DFT results

According to CHGNet 0.3.0+D3(BJ) (machine-learned potential), SrBi2O4 (R-3m) ([11-20] axis strained uniaxially by +4.5%) (remark: without LO-TO splitting) has a highest-frequency Γ mode without LO–TO splitting of 632 cm⁻¹.
According to mBEEF, a (010)-oriented ZrTaC2 surface (Pmmn) (4.6 Å thin film) has a computed electronic band gap of 0.00 eV.
At the r2SCAN meta-GGA level, Cu5Ga (R32) shows an ε″ (interband, 0.5 eV) of 51, an ε″ (interband, 0.75 eV) of 13, an ε″ (interband, 1 eV) of 36, an ε″ (interband, 1.25 eV) of 33, an ε″ (interband, 1.5 eV) of 29 and an ε″ (interband, 2 eV) of 8.1.
According to r2SCAN meta-GGA, Hf2CS (R3m) has a L* value of 71, an a* of 2, a b* of 8 and a CIELAB chroma C* of 8.
At the r2SCAN meta-GGA level, Y2Co4Ge3P (P4mm) shows a mean net atomic charge of Y from Bader analysis of 1.73 e, a mean net atomic charge of Co from Bader analysis of -0.24 e, a mean net atomic charge of Ge from Bader analysis of -0.52 e and a mean net atomic charge of P from Bader analysis of -0.93 e.
According to PET-OMat-S (machine-learned potential), CeFeSi2 (Cmcm) has a cell volume per atom of 16.9 Å^3/atom.
At the r2SCAN meta-GGA level, Y5Cu2Au (I4/mcm) shows a mean net atomic charge of Y from Bader analysis of 1.33 e, a mean net atomic charge of Cu from Bader analysis of -1.86 e and a mean net atomic charge of Au from Bader analysis of -2.96 e.
According to r2SCAN meta-GGA, beta1-Mg3In has an unscreened plasma energy of the conduction electrons of 6.05 eV, a lowest-energy plasmon of 11.53 eV, a Q_LSP (−ε′/ε″) at 633 nm of 1.3, a fraction of incident sunlight absorbed by an opaque specimen of 16 %, a luminous transmittance of a 10 nm thick film of 16 % and a hyperbolic spectral bandwidth Δ(ħω) of 0.00 eV.